Calculated properties

hexagonal Fe5Ni (space group P-6m2) by MACE-MPA-0 (machine-learned potential) (remark: not the ground state) => unit cell volume (Z = 1) 69.08 Å³
ScTaPt4Ga2 (space group P-6m2) by MACE-MPA-0 (machine-learned potential) => unit cell volume 136.1 Å³, number of formula units Z 1
monoclinic Mg2Pt10As3P (space group C2) by PBEsol => unit cell volume 516.6 Å³, number of formula units Z 2
monoclinic ordered Sn0.2Si0.8 (space group C2/m) by GFN1-xTB (tight binding) => unit cell volume (20 atoms) 472.2 Å³, volume per atom 23.61 Å³
CuAuAg7 (space group P312) by MACE-MPA-0 (machine-learned potential) => unit cell volume (Z = 1) 156.6 Å³
orthorhombic Ta8B11 (space group Imm2) by r²SCAN => unit cell volume (38 atoms) 393.7 Å³
trigonal Cd4Mg2S3Se3 (space group P-3m1) by PBE => unit cell volume 254.9 Å³, number of formula units Z 1
PbSb2O6-type CaSb2O6 (space group P-31m) by r2SCAN+U => unit cell volume (9 atoms) 120.4 Å³
cubic SrTiO3 (space group Pm-3m) by r²SCAN => unit cell volume 59.64 Å³, number of atoms in the cell 5, volume per atom 11.93 Å³
monoclinic Rb2NaTiBr6 (space group C2/m) by r2SCAN+U+rVV10 => unit cell volume (20 atoms) 622.8 Å³
hexagonal HfO(CO3) (space group P-6m2) by r2SCAN+rVV10 => unit cell volume 75.48 Å³, number of formula units Z 1, volume per atom 12.58 Å³
In4GaAs3Sb2 (space group R3m) by r²SCAN => unit cell volume (hexagonal axes) 900.6 Å³, number of formula units Z 3